Calculated properties

Crystal, Space group, System, Theory, Remark, Result
hexagonal molybdenum mononitride (MoN), "P6_3/mmc, no. 194", shear strain of +4.5% between the [0001] and [11-20] directions, OFR2, -, density of states within about 0.2 eV of the Fermi level 0.394 states/eV per atom
cubic InIr2Hf, "Fm-3m, no. 225", -, PBEsol, -, density of states within about 0.2 eV of the Fermi level 0.929 states/eV per atom; mean Fermi velocity 3.227 10⁵ m/s
trigonal MoTi3C2As2, "P3m1, no. 156", -, rSCAN, -, density of states within about 0.2 eV of the Fermi level 0.236 states/eV per atom
orthorhombic SnSi4, "Imma, no. 74", lattice parameters set to GeSi4 values, r2SCAN, -, density of states within about 0.2 eV of the Fermi level 0.087 states/eV per atom
trigonal Al2Cu3Ru2Nb, "P3m1, no. 156", -, TM, -, density of states within about 0.2 eV of the Fermi level 0.414 states/eV per atom
hexagonal GaPdV, "P6_3/mmc, no. 194", -, HSE06, not the ground state; doubtful, density of states within about 0.2 eV of the Fermi level 0.576 states/eV per atom; elastic constant C11 279.4 GPa; elastic constant C12 152.2 GPa; elastic constant C13 131.9 GPa; elastic constant C33 249.0 GPa; elastic constant C44 -8.40 GPa
MnCo4Pt, P2/m, +3% uniaxial strain along [100], r2SCAN, -, density of states within about 0.2 eV of the Fermi level 0.671 states/eV per atom; spin polarisation near the Fermi level -53.38 %; largest spin moment on one atom 3.567 μB
tetragonal Rh4AlHf5, "P4/mmm, no. 123", under 4.5 GPa pressure, r2SCAN, -, density of states within about 0.2 eV of the Fermi level 0.735 states/eV per atom
tetragonal Ta3S2, "I4/mmm, no. 139", lattice parameters set to V3S2 values, HSE06+D3(BJ), doubtful: this method may have relaxed the cell to another structure than the given one, density of states within about 0.2 eV of the Fermi level 0.309 states/eV per atom
tetragonal ZnTi4, "I4/mmm, no. 139", biaxially strained by -1.2% in the (100) plane, optB86b-vdW, -, density of states within about 0.2 eV of the Fermi level 1.321 states/eV per atom
tetragonal VTiGe, "I4/mmm, no. 139", shear strain of +4.5% between the [100] and [001] directions, r2SCAN, -, density of states within about 0.2 eV of the Fermi level 0.529 states/eV per atom; energy relative to the unstrained cell 8.372 meV/atom; shear stress 3.954 GPa
monoclinic Zn2Co2AgAu2, "C2/m, no. 12", -, PBEsol+SOC, -, "density of states within about 0.2 eV of the Fermi level 0.809 states/eV per atom; largest spin moment on one atom 1.531 μB; largest orbital moment on one atom, in size 0.106 μB"
trigonal ZrMo2S3Te3, "P3m1, no. 156", -, rev-vdW-DF2, doubtful, density of states within about 0.2 eV of the Fermi level 0.391 states/eV per atom
orthorhombic Al2Rh3Ni3, "Pmmm, no. 47", -, optB88-vdW, -, density of states within about 0.2 eV of the Fermi level 1.036 states/eV per atom; spin polarisation near the Fermi level -11.06 %; largest spin moment on one atom 0.275 μB
tetragonal Al2Ru3Si, "P4/mmm, no. 123", lattice parameters set to Co3Al2Si values, BEEF-vdW, -, density of states within about 0.2 eV of the Fermi level 0.493 states/eV per atom
orthorhombic AlZn2, "Cmmm, no. 65", -, LDA (VWN), -, density of states within about 0.2 eV of the Fermi level 0.293 states/eV per atom
monoclinic Al2Cu4Sr3(110), "C2/m, no. 12", 8.0 Å thick film, optB88-vdW, -, density of states within about 0.2 eV of the Fermi level 0.631 states/eV per atom
orthorhombic RuLaC2, "Amm2, no. 38", lattice parameters set to LaCoC2 values, HSE06, -, density of states within about 0.2 eV of the Fermi level 0.312 states/eV per atom; mean Fermi velocity 4.952 10⁵ m/s
tetragonal SnScTe, "P4/nmm, no. 129", biaxially strained by +1% in the (001) plane, TM, -, "density of states within about 0.2 eV of the Fermi level 0.515 states/eV per atom; energy relative to the unstrained cell 2.165 meV/atom; mean in-plane stress, positive in tension 1.558 GPa"
trigonal Al2Pd4Mg3, "P-3m1, no. 164", -, r2SCAN, -, density of states within about 0.2 eV of the Fermi level 0.350 states/eV per atom
tetragonal Al2Co2IrFeTi2, "P-4m2, no. 115", -, LDA, -, density of states within about 0.2 eV of the Fermi level 0.737 states/eV per atom; largest spin moment on one atom 0.003 μB
monoclinic HgCu2SiSeTe3, "Cm, no. 8", -, LDA, -, density of states within about 0.2 eV of the Fermi level 0.025 states/eV per atom
cubic SnPdSc, "F-43m, no. 216", lattice parameters set to ScNiSn values, rev-vdW-DF2, -, density of states within about 0.2 eV of the Fermi level 0.914 states/eV per atom; mean Fermi velocity 3.381 10⁵ m/s
Ba2Ag4InSn3, P-4m2, -, MS-B86bl, -, density of states within about 0.2 eV of the Fermi level 0.458 states/eV per atom
tetragonal PtTa2W, "P4/mmm, no. 123", lattice parameters set to WMo2Pt values, PBEsol, -, density of states within about 0.2 eV of the Fermi level 1.069 states/eV per atom; elastic constant C12 380.3 GPa; elastic constant C13 348.3 GPa; elastic constant C33 370.1 GPa; elastic constant C44 109.0 GPa
monoclinic ZrHfCa2As4, "P2/m, no. 10", -, LAK, -, density of states within about 0.2 eV of the Fermi level 0.098 states/eV per atom
La2Ir2Ni, Immm, +3% biaxial strain in the (001) plane, LDA, -, density of states within about 0.2 eV of the Fermi level 0.525 states/eV per atom
tetragonal SnLa4Se3(100), "I4/mmm, no. 139", 9.2 Å thick film, PBEsol, doubtful, density of states within about 0.2 eV of the Fermi level 0.401 states/eV per atom
AgAu3Sc2, -, "film, in (110) orientation,, t ≈ 12 Å, outermost Ag atoms replaced with Li", r2SCAN, -, density of states within about 0.2 eV of the Fermi level 0.551 states/eV per atom
rhombohedral AlZr6N(11-20), "R-3, no. 148", 12.6 Å thick film, N12, -, density of states within about 0.2 eV of the Fermi level 1.111 states/eV per atom
YAgZn2, Fm-3m, -, HSE06, -, density of states within about 0.2 eV of the Fermi level 0.326 states/eV per atom; mean Fermi velocity 7.124 10⁵ m/s
trigonal TiSi2S6, "P-31m, no. 162", -, r2SCAN, -, density of states within about 0.2 eV of the Fermi level 0.093 states/eV per atom